First-principles data

## B3Al2P2Sb3 (R3m, no. 160)
r2SCAN results
softest optical mode frequency at q = 0 (negative if unstable): 63.68 cm⁻¹

## Y2MgAl2 (Cmmm, no. 65)
r2SCAN results
modulus of rigidity: 42.6 GPa
E: 103 GPa
Poisson ratio (ν): 0.20
density: 3.54 g cm⁻³
modulus of hydrostatic compression: 56.8 GPa
universal elastic anisotropy (A_U): 0.98

## Zr3IrC (Cmcm)
r2SCAN results
plasma frequency ω_p: 2.95 eV
v_F,rms: 2.72 ×10⁵ m/s
resistivity–mean free path product (ρλ): 17.7 ×10⁻¹⁶ Ω m²
minimum plasma frequency: 1.94 eV
largest principal value of ω_p: 4.17 eV
ρλ product along the best axis: 10.2 ×10⁻¹⁶ Ω m²

## interface between Ni(111) and Al2SiO5(001)
r²SCAN+rVV10 with HSE06 band edges results
E_c − E_F at the interface: 3.68 eV

## SrFePuN3 (P21/m)
r²SCAN shifted to the HSE06 gap results
calculated offset of the absorption onset above the band gap: 0.06 eV
photon energy hν at the 10 per micron onset of direct absorption: 2.18 eV
α_dir(589 nm): 8.8 per μm
ideal PCE at 0.5 μm absorber thickness (direct transitions only): 20.9 %

## LaScMgGe2 (I-4m2, no. 119)
r2SCAN results
abs(C_Q) for Sc: 8.95 MHz
highest Sc NQR frequency: 1.92 MHz
electric field gradient V_zz at Mg: 0.45 ×10²¹ V/m²
EFG asymmetry parameter η at the Mg site: 0.00
abs(C_Q) for Mg: 2.15 MHz
highest Mg NQR frequency: 0.646 MHz

## Mg3Cu2 (R-3)
r2SCAN results
reflectance at a wavelength of 450 nm: 84 %
reflectance at a wavelength of 550 nm: 88 %
reflectance at a wavelength of 633 nm: 89 %
reflectance at a wavelength of 650 nm: 89 %

## LaIr6Ge3Si (P-6m2, no. 187)
r2SCAN results
abs(C_Q) for Ge: 31.7 MHz
highest Ge NQR frequency: 5.11 MHz
EFG asymmetry parameter η at the Si site: 0.00

## Hg3CdTe4 (Pmn21), (010) surface, ending in Hg2Te2 over HgCdTe2
r²SCAN+rVV10 results
surface energy: 0.22 J/m^2

## cubic Y2O3 (Ia-3), N on O's site next to a vacancy of Y
HSE06 results
remark: the host may rearrange around v_Y(+2); a lower state of v_Y(+2) may be missing
association energy for Fermi level at the host's own trapped hole's level (positive if bound): 3.41 eV

## Ru5CoNi (R3m, no. 160), at the lattice parameters of Fe5CoNi
r2SCAN results
calculated band gap: 0.00 eV

## Ba2TaO4 (I4/mmm, no. 139)
MACE-MPA-0 (machine-learned potential) results
formation energy from the elements: -2.91 eV/atom

## silver zinc tin sulfide (I-42m, no. 121), holes
r²SCAN+SOC results
remark: The undoped crystal's own electrons and holes change the coefficient by 10 μV/K or more up to 10¹⁸ per cm³ at 600 K and up to 10¹⁹ at 900 K, and the second set's often at heavier doping and lower temperature too. Those values, of which some even have their sign reversed, hang on the gap, and on giving electrons and holes the same relaxation time. r2SCAN usually makes a gap too narrow. HSE06 gives these bands a gap of 1.34 eV
Seebeck coefficient S at T = 900 K and doping concentration 1e+18 cm⁻³: -114 μV K⁻¹
Seebeck coefficient S at T = 900 K and doping concentration 1e+19 cm⁻³: 484 μV K⁻¹
Seebeck coefficient S at T = 900 K and doping concentration 1e+20 cm⁻³: 351 μV K⁻¹
Seebeck coefficient S at T = 900 K and doping concentration 1e+21 cm⁻³: 174 μV K⁻¹

## tungsten(VI) oxide (Pbcn, no. 60), Li interstitial (Li_i)
r²SCAN with HSE06 band edges results
ε(+1/0) − E_v: 2.88 eV
donor ionization energy (+1/0): 0.00 eV

## hexagonal Ru(0001)/cubic RuSi(110) stack
r²SCAN+rVV10 results
shortest distance across the interface: 2.30 Å
interface dipole potential: -0.08 eV

## Fe3PtPd2(110) surface (Pmmm, no. 47), 4.3 Å thick film
HSE06 results
electronic density of states near the Fermi level (within about 0.2 eV): 0.300 states/eV per atom
maximum local spin moment: 3.472 μ_B